Calculated properties

Task: estimate the MACE-MPA-0 (machine-learned potential) result for SnGe2SeTe2 (P3m1).
Answer: volume of the unit cell 171.9 Å³, number of atoms in the cell 6 and volume per atom 28.65 Å³